Calculated properties

r2SCAN+rVV10 gives Cs3Lu7Se12 (Pnnm) a volume per atom of 29 Å3/atom.
DFT-LDA gives half-Heusler lithium zinc arsenide (F4̄3m) a volume per atom of 16 Å3/atom.